First-principles data

Crystal & Symmetry & Functional & Result \\
\hline
Ti$_{3}$HfSi$_{2}$C$_{6}$ & P3m1, No. 156 & WC & unit cell volume 149.9 Å³; number of atoms in the cell 12; volume per atom 12.49 Å³ \\
ZrY$_{2}$O$_{4}$Te & P4/mmm, No. 123 & r2SCAN meta-GGA & unit cell volume (Z = 1) 126.2 Å³; volume per atom 15.78 Å³ \\
alpha-Mg2V2O7 & P21/c & HSE06 hybrid DFT & unit cell volume (Z = 4) 516.1 Å³; volume per atom 11.73 Å³ \\
Ga$_{2}$Al$_{2}$N$_{3}$As & Cm, No. 8 & DFT (PBE) & unit cell volume 221.3 Å³; number of atoms in the cell 16 \\
BiPt$_{6}$Sc & P4/mmm, No. 123 & r2SCAN meta-GGA & unit cell volume 134.0 Å³; number of atoms in the cell 8; volume per atom 16.75 Å³ \\
Cu2Co2PtNi & P4/mmm & r2SCAN meta-GGA & unit cell volume (6 atoms) 71.55 Å³; volume per atom 11.93 Å³ \\
Pd2HfGe2 & I4/mmm & HSE12s & unit cell volume 167.0 Å³; number of atoms in the cell 10; volume per atom 16.70 Å³ \\
ZnSr$_{2}$TeO$_{6}$ & P2$_{1}$/c, No. 14 & r2SCAN meta-GGA & unit cell volume 251.6 Å³; number of formula units Z 2 \\
In$_{2}$Ni$_{2}$Ca & C2/m, No. 12 & r2SCAN meta-GGA & unit cell volume (Z = 2) 200.4 Å³ \\
ordered Ga$_{0.5}$Al$_{0.5}$P & P3m1, No. 156 & DFT-LDA & unit cell volume (4 atoms) 79.62 Å³; volume per atom 19.91 Å³ \\
Zn3Hg3SeTe5 & Pmm2 & r2SCAN+D4 & unit cell volume 365.3 Å³; number of formula units Z 1 \\
Hf4IrAg & P4/mmm & HSEsol & unit cell volume (Z = 1) 115.8 Å³ \\
InScN$_{2}$ & P4mm, No. 99 & HSE06 hybrid DFT & unit cell volume 143.1 Å³; number of formula units Z 3 \\
thorium ditelluride & P-3m1, No. 164 & DFT (PBEsol) & unit cell volume (3 atoms) 116.2 Å³; volume per atom 38.72 Å³ \\
PbSiCl$_{6}$ & C2, No. 5 & MACE-MPA-0+D3(BJ) (machine-learned potential) & unit cell volume 465.5 Å³; number of atoms in the cell 16; volume per atom 29.10 Å³ \\
ReSSe & F-43m & PET-MAD-S 1.6 (machine-learned potential) & unit cell volume (Z = 16) 908.2 Å³ \\